| compound | symmetry | system | functional | remark | result |
|---|---|---|---|---|---|
| Li₃IrH₆ | Pnma | p-type conduction | HSE06 + spin-orbit coupling | - | Seebeck coefficient at 600 K (doping 1e+18 per cm³) 758 μV/K; Seebeck coefficient at 600 K (doping 1e+19 per cm³) 560 μV/K; Seebeck coefficient at 600 K (doping 1e+20 per cm³) 364 μV/K; Seebeck coefficient at 600 K (doping 1e+21 per cm³) 180 μV/K |
| LuBiO₃ | R3c | p-type conduction | r2SCAN + spin-orbit coupling | - | Seebeck coefficient at 600 K (doping 1e+18 per cm³) 846 μV/K; Seebeck coefficient at 600 K (doping 1e+19 per cm³) 648 μV/K; Seebeck coefficient at 600 K (doping 1e+20 per cm³) 449 μV/K; Seebeck coefficient at 600 K (doping 1e+21 per cm³) 250 μV/K |
| Li4Sr3Ge2N6 | C2/m | electrons | r2SCAN + spin-orbit coupling | - | Seebeck coefficient at 600 K (doping 1e+18 per cm³) -543 μV/K; Seebeck coefficient at 600 K (doping 1e+19 per cm³) -352 μV/K; Seebeck coefficient at 600 K (doping 1e+20 per cm³) -200 μV/K; Seebeck coefficient at 600 K (doping 1e+21 per cm³) -76 μV/K |
| calcium-ferrite-type CaGa₂O₄ | - | p-type conduction | HSE06 + spin-orbit coupling | - | Seebeck coefficient at 600 K (doping 1e+18 per cm³) 820 μV/K; Seebeck coefficient at 600 K (doping 1e+19 per cm³) 622 μV/K; Seebeck coefficient at 600 K (doping 1e+20 per cm³) 424 μV/K; Seebeck coefficient at 600 K (doping 1e+21 per cm³) 227 μV/K |
| PbLa₃VO₈ | Cmcm | p-type conduction | r2SCAN + spin-orbit coupling | - | Seebeck coefficient at 600 K (doping 1e+18 per cm³) 774 μV/K; Seebeck coefficient at 600 K (doping 1e+19 per cm³) 576 μV/K; Seebeck coefficient at 600 K (doping 1e+20 per cm³) 377 μV/K; Seebeck coefficient at 600 K (doping 1e+21 per cm³) 176 μV/K |
| LaSc3S6 | P21/m | holes | r2SCAN + spin-orbit coupling | The undoped crystal's own electrons and holes change the coefficient by 10 μV/K or more up to 10¹⁸ per cm³ at 900 K, and the second set's often at heavier doping and lower temperature too. Those values hang on the gap, and on giving electrons and holes the same relaxation time. r2SCAN usually makes a gap too narrow. HSE06 gives these bands a gap of 1.45 eV | Seebeck coefficient at 600 K (doping 1e+18 per cm³) 536 μV/K; Seebeck coefficient at 600 K (doping 1e+19 per cm³) 339 μV/K; Seebeck coefficient at 600 K (doping 1e+20 per cm³) 155 μV/K; Seebeck coefficient at 600 K (doping 1e+21 per cm³) 27 μV/K |
| Y₃AgO₆ | P1̄ | p-type conduction | HSE06 + spin-orbit coupling | - | Seebeck coefficient at 600 K (doping 1e+18 per cm³) 754 μV/K; Seebeck coefficient at 600 K (doping 1e+19 per cm³) 555 μV/K; Seebeck coefficient at 600 K (doping 1e+20 per cm³) 357 μV/K; Seebeck coefficient at 600 K (doping 1e+21 per cm³) 157 μV/K |
| CuRhSnS4 | Imma | electrons | HSE06 + spin-orbit coupling | - | Seebeck coefficient at 600 K (doping 1e+18 per cm³) -540 μV/K; Seebeck coefficient at 600 K (doping 1e+19 per cm³) -350 μV/K; Seebeck coefficient at 600 K (doping 1e+20 per cm³) -204 μV/K; Seebeck coefficient at 600 K (doping 1e+21 per cm³) -100 μV/K |
| AgTaS3 | Cmcm | holes | HSE06 + spin-orbit coupling | - | Seebeck coefficient at 600 K (doping 1e+18 per cm³) 336 μV/K; Seebeck coefficient at 600 K (doping 1e+19 per cm³) 310 μV/K; Seebeck coefficient at 600 K (doping 1e+20 per cm³) 135 μV/K |
| BaTi₅O₁₁ | P2₁/c | negative charge carriers (e⁻) | r2SCAN + spin-orbit coupling | - | Seebeck coefficient at 600 K (doping 1e+18 per cm³) -718 μV/K; Seebeck coefficient at 600 K (doping 1e+19 per cm³) -519 μV/K; Seebeck coefficient at 600 K (doping 1e+20 per cm³) -323 μV/K; Seebeck coefficient at 600 K (doping 1e+21 per cm³) -137 μV/K |
| tetragonal CsPb2Cl5 | I4/mcm | holes | HSE06 + spin-orbit coupling | - | Seebeck coefficient at 600 K (doping 1e+18 per cm³) 794 μV/K; Seebeck coefficient at 600 K (doping 1e+19 per cm³) 595 μV/K; Seebeck coefficient at 600 K (doping 1e+20 per cm³) 396 μV/K; Seebeck coefficient at 600 K (doping 1e+21 per cm³) 195 μV/K |
| DyPt₃B | P4mm | negative charge carriers (e⁻) | r2SCAN + spin-orbit coupling | The undoped crystal's own electrons and holes change the coefficient by 10 μV/K or more up to 10²¹ per cm³ at 300 K, up to 10²¹ at 600 K and up to 10²¹ at 900 K, and the second set's often at heavier doping and lower temperature too. Those values hang on the overlap, and on giving electrons and holes the same relaxation time. r2SCAN can close a real gap. In the DFT code and without spin-orbit coupling, HSE06 gives these bands no gap | Seebeck coefficient at 600 K (doping 1e+18 per cm³) -1 μV/K; Seebeck coefficient at 600 K (doping 1e+19 per cm³) -1 μV/K; Seebeck coefficient at 600 K (doping 1e+20 per cm³) -1 μV/K; Seebeck coefficient at 600 K (doping 1e+21 per cm³) -5 μV/K |